With r2SCAN+rVV10, we obtain for NbTe$_3$Br$_6$ (#1) a calculated bandgap energy of 0.92 eV.

Calculations on anatase (titanium(IV) oxide) with LAK yield a calculated bandgap energy of 2.72 eV. In experiments on TiO2 (I41/amd), the band gap is 3.3 eV (anatase, 298 K, stated as direct).

Calculations on Zr$_3$N$_2$S (#194) with r2SCAN+rVV10 yield a calculated bandgap energy of 0.00 eV.

With r2SCAN, we obtain for Fe$_{12}$As$_5$ (#155) a calculated bandgap energy of 0.00 eV.

With LDA, we obtain for GaBAs$_2$ (#160) (biaxial ε$_∥$ = -1.5%, (0001) plane) a calculated bandgap energy of 0.15 eV.

Calculations on PbThV$_2$O$_8$ (#82) with HSE06 yield a calculated bandgap energy of 3.53 eV.

With revPBE, we obtain for Pb2CdS2Se (P-3m1) a calculated bandgap energy of 0.64 eV.

Calculations on SiICl$_2$ (#12) with HSE06 yield a calculated bandgap energy of 4.60 eV.

With PBEsol, we obtain for Cs$_6$ZnSnSe$_6$ (#8) (fixed Cs$_6$ZnSnS$_6$ cell) a calculated bandgap energy of 1.62 eV.

Calculations on MgSnSiO$_5$ (#38) with HSE06@PBE yield a calculated bandgap energy of 4.18 eV.

Calculations on ScLaBiFeO6 (R3) (+2.4% biaxial strain in the (0001) plane) with PBE yield a calculated bandgap energy of 0.96 eV.

With HSE06, we obtain for LiTl$_2$O$_2$F$_3$ (#166) a calculated bandgap energy of 1.80 eV.